Simulation summary

We ran r²SCAN on AsN2Pa2 [#164] and found that its interband ε2 (3 eV) is 12 and its interband ε2 (5 eV) is 8.6.
When 6H-IrO3Sr is calculated with GGA-PBEsol, the volume is 12 Å³/atom.